First-principles data

trigonal GeSiO4 [P3_121] by r2SCAN → ordinary index of refraction no (E ⊥ c) 1.617, refractive index for light polarized along the c axis 1.633
rhombohedral TeSe2O6 [R3] by r2SCAN → ordinary index of refraction no (E ⊥ c) 2.332, refractive index for light polarized along the c axis 1.971
tetragonal HfZnN2 [I-42d] by r2SCAN → ordinary index of refraction no (E ⊥ c) 2.483, refractive index for light polarized along the c axis 2.543
orthorhombic potassium difluoroiodate (KIO2F2) [Pca2_1] by r2SCAN → na 1.628, refractive index for light polarized along the b axis 1.567, refractive index for light polarized along the c axis 1.624; vs observed: refractive index = 1.554 (at 1064 nm, least principal value), refractive index = 1.597 (at 1064 nm, greatest principal value)
orthorhombic lead tetraborate (PbB4O7) [Pmn2_1] by r2SCAN → na 1.919, refractive index for light polarized along the b axis 1.927, refractive index for light polarized along the c axis 1.922; vs observed: refractive index = 1.935 (at 589 nm, higher of two listed indices)
tetracalcium phosphate (Ca4O(PO4)2) by r2SCAN → refractive index for light polarized at θ = 77° from z and φ = 180° from x 1.675, refractive index for light polarized along the b axis 1.677, refractive index for light polarized at θ = 13° from z and φ = 0° from x 1.684; vs observed: refractive index = 1.643 (monoclinic (hilgenstockite), at 589 nm, least principal value)
monoclinic Be2ZnSe3 [Cc] by r2SCAN → refractive index for light polarized at θ = 39° from z and φ = 180° from x 2.410, refractive index for light polarized along the b axis 2.421, refractive index for light polarized at θ = 51° from z and φ = 0° from x 2.428
TeS2 [C2] by r2SCAN and r2SCAN+rVV10 → refractive index for light polarized at θ = 87° from z and φ = 180° from x 2.530, refractive index for light polarized along the b axis 2.944, refractive index for light polarized at θ = 3° from z and φ = 0° from x 3.436